K2Fe2AlGaH12 (C2, monoclinic)
functional: DFT (r2SCAN)
Al–neighbour distance averaged over the 6 closest atoms: 1.791 Å